Simulation summary

Q: What does r2SCAN give for orthorhombic AgAuLa2 (space group Pmc21, orthorhombic)?
A: The bulk modulus is 62 GPa.